Simulation summary

Q: What does SCAN give for CuNiCaSi₂ [I-4m2]?
A: The density of states within about 0.2 eV of the Fermi level is 0.465 states/eV per atom.

Q: What does DFT (r2SCAN) give for Al₃Cr [I4/mmm]?
A: The shear modulus is 90 GPa and the Young's modulus is 208 GPa.

Q: What does r2SCAN + spin-orbit coupling give for Rb2AgNp3O12 [R-3m]?
A: The valence spin splitting is 0.00 meV, the valence spin splitting coefficient α is 0.00 eV Å, the conduction spin splitting is 0.00 meV and the conduction spin splitting coefficient α is 0.00 eV Å.

Task: estimate the B3LYP result for beta-sodium ferrite.
Answer: formation energy -1.94 eV/atom
In the lab, it shows a formation enthalpy of -698.3 kJ/mol (orthorhombic, 298 K).

Task: estimate the r2SCAN+U result for K2Mn(SeO4)2·2H2O [P-1].
Answer: mean on site force constant (K) 39 N/m, mean on site force constant (Mn) 144 N/m, mean on site force constant (H) 267 N/m, mean on site force constant (Se) 947 N/m and mean on site force constant (O) 314 N/m

Q: What does Boltzmann equation in r2SCAN give for Ga₂ZnSiAs₄ [I-42m] (temperature: 300)?
A: The mean lattice thermal conductivity in r2SCAN at 300 K is 25.3 W/(m K), the lattice thermal conductivity in its worst direction at 300 K by the Boltzmann equation in r2SCAN is 24.76 W/(m K), the ratio of the best direction's lattice thermal conductivity to the worst's at 300 K by the Boltzmann equation in r2SCAN is 1.03, the mean width of the phonons, as a share of their frequency, at 300 K by the Boltzmann equation in r2SCAN is 0.44 % and the share of the lattice thermal conductivity that is tunnelling between modes at 300 K by the Boltzmann equation in r2SCAN is 0.45 %.

Q: What does DFT (r2SCAN) give for AlPdCa [P-62m]?
A: The volume is 20.1 Å³/atom.

Q: What does DFT (r2SCAN) give for an AuLuSi(0001) slab [P-6m2] (outermost layer half a layer of Lu, subsurface Au)?
A: The surface energy is 1.54 J/m2.